DFT results

PBEsol+DMFT gives rhombohedral LaCuO3 (+2.4% uniaxial deformation along [11-20], cell otherwise fixed) a linear specific heat coefficient γ of 3.800 mJ/(mol K²).
PBEsol+DMFT gives MnCo intermetallic in P4/mmm a linear specific heat coefficient γ of 18.150 mJ/(mol K²).
PBEsol+DMFT predicts that hafnium palladium germanide (Hf2PdGe2) in P4/mbm has a linear specific heat coefficient γ of 5.435 mJ/(mol K²).
PBEsol+DMFT predicts that TaNbAsSb in Imm2 has a linear specific heat coefficient γ of 2.736 mJ/(mol K²).